Computed values

r²SCAN+rVV10 shifted to the HSE06 gap predicts that GeNF (space group Cmc21) has an onset of direct absorption at 1 per μm of 4.66 eV, a theoretical onset above band gap of 0.18 eV, an onset of direct absorption at 10 per μm of 6.21 eV, a direct absorption at 589 nm of 0.00 per μm and an efficiency of an ideal solar cell 0.5 μm thick by direct absorption of 0.0 %. r²SCAN shifted to the HSE06 gap+SOC gives RbKUO4 (space group I4mm) an onset of direct absorption at 1 per μm of 3.86 eV, a theoretical onset above band gap of 0.56 eV, an onset of direct absorption at 10 per μm of 4.51 eV, a direct absorption at 589 nm of 0.00 per μm and an efficiency of an ideal solar cell 0.5 μm thick by direct absorption of 0.3 %. r²SCAN shifted to the HSE06 gap predicts that Cs2PtHgH6 (space group P-3m1) has an onset of direct absorption at 1 per μm of 4.06 eV, a theoretical onset above band gap of 0.82 eV, an onset of direct absorption at 10 per μm of 4.17 eV, a direct absorption at 589 nm of 0.00 per μm and an efficiency of an ideal solar cell 0.5 μm thick by direct absorption of 0.4 %. r²SCAN+U shifted to the HSE06 gap predicts that Na3Li3CoCl8 (space group R-3m) has an onset of direct absorption at 1 per μm of 5.12 eV, a theoretical onset above band gap of 0.60 eV, an onset of direct absorption at 10 per μm of 5.85 eV, a direct absorption at 589 nm of 0.00 per μm and an efficiency of an ideal solar cell 0.5 μm thick by direct absorption of 0.0 %. r²SCAN+rVV10 shifted to the HSE06 gap gives C30H18O6 (space group P-1) an onset of direct absorption at 1 per μm of 2.97 eV, a theoretical onset above band gap of 0.02 eV, an onset of direct absorption at 10 per μm of 3.10 eV, a direct absorption at 589 nm of 0.00 per μm and an efficiency of an ideal solar cell 0.5 μm thick by direct absorption of 4.9 %. r²SCAN shifted to the HSE06 gap gives AgZnScCl6 (space group P-31c) an onset of direct absorption at 1 per μm of 4.50 eV, a theoretical onset above band gap of 0.07 eV, an onset of direct absorption at 10 per μm of 4.74 eV, a direct absorption at 589 nm of 0.00 per μm and an efficiency of an ideal solar cell 0.5 μm thick by direct absorption of 0.0 %. r²SCAN+rVV10 shifted to the HSE06 gap predicts that C16H38Br2N2O2 (space group P-1) has an onset of direct absorption at 1 per μm of 6.61 eV, a theoretical onset above band gap of 0.16 eV, an onset of direct absorption at 10 per μm of 6.80 eV, a direct absorption at 589 nm of 0.00 per μm and an efficiency of an ideal solar cell 0.5 μm thick by direct absorption of 0.0 %. r²SCAN+rVV10 shifted to the HSE06 gap predicts that Rb3Ca2US6 (space group C2/m) has an onset of direct absorption at 1 per μm of 3.71 eV, a theoretical onset above band gap of 0.80 eV, an onset of direct absorption at 10 per μm of 3.91 eV, a direct absorption at 589 nm of 0.00 per μm and an efficiency of an ideal solar cell 0.5 μm thick by direct absorption of 1.0 %. r²SCAN+rVV10 shifted to the HSE06 gap predicts that C20H20S2 (space group P-1) has an onset of direct absorption at 1 per μm of 3.38 eV, a theoretical onset above band gap of 0.01 eV, an onset of direct absorption at 10 per μm of 3.38 eV, a direct absorption at 589 nm of 0.00 per μm and an efficiency of an ideal solar cell 0.5 μm thick by direct absorption of 1.8 %. r²SCAN+rVV10 shifted to the HSE06 gap predicts that Cs3Ca2Br4Cl3 (space group Immm) has an onset of direct absorption at 1 per μm of 6.09 eV, a theoretical onset above band gap of 0.12 eV, an onset of direct absorption at 10 per μm of 6.57 eV, a direct absorption at 589 nm of 0.00 per μm and an efficiency of an ideal solar cell 0.5 μm thick by direct absorption of 0.0 %. r²SCAN shifted to the HSE06 gap predicts that Na6NpO6 (space group R-3) has an onset of direct absorption at 1 per μm of 5.33 eV, a theoretical onset above band gap of 1.05 eV, an onset of direct absorption at 10 per μm of 5.45 eV, a direct absorption at 589 nm of 0.00 per μm and an efficiency of an ideal solar cell 0.5 μm thick by direct absorption of 0.0 %. r²SCAN shifted to the HSE06 gap predicts that Ca3GeSi2O9 (space group P-1) has an onset of direct absorption at 1 per μm of 6.52 eV, a theoretical onset above band gap of 0.27 eV, an onset of direct absorption at 10 per μm of 7.33 eV, a direct absorption at 589 nm of 0.00 per μm and an efficiency of an ideal solar cell 0.5 μm thick by direct absorption of 0.0 %. r²SCAN+U+rVV10 shifted to the HSE06 gap predicts that Ga2TiF6 (space group C2/m) has an onset of direct absorption at 1 per μm of 3.23 eV, a theoretical onset above band gap of 0.00 eV, an onset of direct absorption at 10 per μm of 3.34 eV, a direct absorption at 589 nm of 0.00 per μm and an efficiency of an ideal solar cell 0.5 μm thick by direct absorption of 2.5 %. r²SCAN shifted to the HSE06 gap predicts that Cd3GeSe2F6 (space group C2/m) has an onset of direct absorption at 1 per μm of 3.33 eV, a theoretical onset above band gap of 0.29 eV, an onset of direct absorption at 10 per μm of 4.04 eV, a direct absorption at 589 nm of 0.00 per μm and an efficiency of an ideal solar cell 0.5 μm thick by direct absorption of 2.2 %. r²SCAN shifted to the HSE06 gap+SOC predicts that Na2BiIO6 (space group P21/c) has an onset of direct absorption at 1 per μm of 3.23 eV, a theoretical onset above band gap of 0.65 eV, an onset of direct absorption at 10 per μm of 3.39 eV, a direct absorption at 589 nm of 0.00 per μm and an efficiency of an ideal solar cell 0.5 μm thick by direct absorption of 2.0 %. r²SCAN shifted to the HSE06 gap predicts that TlBi2InO6 (space group R3) has an onset of direct absorption at 1 per μm of 3.42 eV, a theoretical onset above band gap of 0.15 eV, an onset of direct absorption at 10 per μm of 3.70 eV, a direct absorption at 589 nm of 0.00 per μm and an efficiency of an ideal solar cell 0.5 μm thick by direct absorption of 1.5 %. r²SCAN shifted to the HSE06 gap gives LaCuTa2O7Cl (space group P4/mmm) an onset of direct absorption at 1 per μm of 2.87 eV, a theoretical onset above band gap of 0.06 eV, an onset of direct absorption at 10 per μm of 3.14 eV, a direct absorption at 589 nm of 0.00 per μm and an efficiency of an ideal solar cell 0.5 μm thick by direct absorption of 5.8 %. r²SCAN+U shifted to the HSE06 gap predicts that Ba2FeAs2O6 (space group C2/m) has an onset of direct absorption at 1 per μm of 3.15 eV, a theoretical onset above band gap of 0.15 eV, an onset of direct absorption at 10 per μm of 4.21 eV, a direct absorption at 589 nm of 0.00 per μm and an efficiency of an ideal solar cell 0.5 μm thick by direct absorption of 2.3 %. r²SCAN+U shifted to the HSE06 gap gives alpha-Fe2O3 an onset of direct absorption at 1 per μm of 3.44 eV, a theoretical onset above band gap of 0.02 eV, an onset of direct absorption at 10 per μm of 3.57 eV, a direct absorption at 589 nm of 0.00 per μm and an efficiency of an ideal solar cell 0.5 μm thick by direct absorption of 1.5 %. r²SCAN shifted to the HSE06 gap+SOC gives Li2AcAlO4 (space group I-42m) an onset of direct absorption at 1 per μm of 5.92 eV, a theoretical onset above band gap of 0.25 eV, an onset of direct absorption at 10 per μm of 6.91 eV, a direct absorption at 589 nm of 0.00 per μm and an efficiency of an ideal solar cell 0.5 μm thick by direct absorption of 0.0 %. r²SCAN shifted to the HSE06 gap predicts that LiB(OH)4 (space group Pbca) has an onset of direct absorption at 1 per μm of 8.16 eV, a theoretical onset above band gap of 0.60 eV, an onset of direct absorption at 10 per μm of 8.59 eV, a direct absorption at 589 nm of 0.00 per μm and an efficiency of an ideal solar cell 0.5 μm thick by direct absorption of 0.0 %. r²SCAN+rVV10 shifted to the HSE06 gap predicts that C10H16O10Zn (space group P-1) has an onset of direct absorption at 1 per μm of 4.25 eV, a theoretical onset above band gap of 0.07 eV, an onset of direct absorption at 10 per μm of 4.40 eV, a direct absorption at 589 nm of 0.00 per μm and an efficiency of an ideal solar cell 0.5 μm thick by direct absorption of 0.0 %. r²SCAN shifted to the HSE06 gap predicts that Y2UO6 (space group Immm) has an onset of direct absorption at 1 per μm of 3.85 eV, a theoretical onset above band gap of 0.75 eV, an onset of direct absorption at 10 per μm of 4.06 eV, a direct absorption at 589 nm of 0.00 per μm and an efficiency of an ideal solar cell 0.5 μm thick by direct absorption of 0.7 %. r²SCAN shifted to the HSE06 gap gives NaTiO(AsO4) (space group P21/c) an onset of direct absorption at 1 per μm of 4.92 eV, a theoretical onset above band gap of 0.10 eV, an onset of direct absorption at 10 per μm of 5.26 eV, a direct absorption at 589 nm of 0.00 per μm and an efficiency of an ideal solar cell 0.5 μm thick by direct absorption of 0.0 %. r²SCAN+rVV10 shifted to the HSE06 gap predicts that C6H6ClNO2 (space group P21/m) has an onset of direct absorption at 1 per μm of 3.77 eV, a theoretical onset above band gap of 0.08 eV, an onset of direct absorption at 10 per μm of 5.10 eV, a direct absorption at 589 nm of 0.00 per μm and an efficiency of an ideal solar cell 0.5 μm thick by direct absorption of 0.3 %. r²SCAN shifted to the HSE06 gap gives Li2CuSiO4 (space group I-42m) an onset of direct absorption at 1 per μm of 3.62 eV, a theoretical onset above band gap of 0.04 eV, an onset of direct absorption at 10 per μm of 3.62 eV, a direct absorption at 589 nm of 0.00 per μm and an efficiency of an ideal solar cell 0.5 μm thick by direct absorption of 0.8 %. r²SCAN+rVV10 shifted to the HSE06 gap predicts that C10H14BrN3O2 (space group Cc) has an onset of direct absorption at 1 per μm of 3.61 eV, a theoretical onset above band gap of 0.05 eV, an onset of direct absorption at 10 per μm of 3.68 eV, a direct absorption at 589 nm of 0.00 per μm and an efficiency of an ideal solar cell 0.5 μm thick by direct absorption of 0.9 %. r²SCAN shifted to the HSE06 gap gives BaAgRhF6 (space group P312) an onset of direct absorption at 1 per μm of 4.45 eV, a theoretical onset above band gap of 0.04 eV, an onset of direct absorption at 10 per μm of 4.98 eV, a direct absorption at 589 nm of 0.00 per μm and an efficiency of an ideal solar cell 0.5 μm thick by direct absorption of 0.0 %. r²SCAN shifted to the HSE06 gap predicts that triclinic Sn2P2O7 has an onset of direct absorption at 1 per μm of 4.79 eV, a theoretical onset above band gap of 0.34 eV, an onset of direct absorption at 10 per μm of 5.21 eV, a direct absorption at 589 nm of 0.00 per μm and an efficiency of an ideal solar cell 0.5 μm thick by direct absorption of 0.0 %. r²SCAN+rVV10 shifted to the HSE06 gap predicts that CsNaTcCl6 (space group P-31c) has an onset of direct absorption at 1 per μm of 3.51 eV, a theoretical onset above band gap of 0.10 eV, an onset of direct absorption at 10 per μm of 4.39 eV, a direct absorption at 589 nm of 0.00 per μm and an efficiency of an ideal solar cell 0.5 μm thick by direct absorption of 0.8 %. r²SCAN+rVV10 shifted to the HSE06 gap gives C12H16N4NiO4S (space group C2/c) an onset of direct absorption at 1 per μm of 5.17 eV, a theoretical onset above band gap of 0.46 eV, an onset of direct absorption at 10 per μm of 5.42 eV, a direct absorption at 589 nm of 0.00 per μm and an efficiency of an ideal solar cell 0.5 μm thick by direct absorption of 0.0 %. r²SCAN+rVV10 shifted to the HSE06 gap predicts that C17H23NO4 (space group P1) has an onset of direct absorption at 1 per μm of 5.42 eV, a theoretical onset above band gap of 0.24 eV, an onset of direct absorption at 10 per μm of 5.77 eV, a direct absorption at 589 nm of 0.00 per μm and an efficiency of an ideal solar cell 0.5 μm thick by direct absorption of 0.0 %.